{"compound": "monoclinic Cd3(C4O4)2(OH)2", "space_group": "C2/m, no. 12", "method": "r2SCAN+rVV10", "K/μ": 2.76, "P-wave velocity V_P [km/s]": 4.63, "transverse elastic wave velocity v_t [km/s]": 2.29, "average sound velocity [km/s]": 2.57, "θ_D [K]": 338, "κ_ph,min [W/m·K]": 1.0}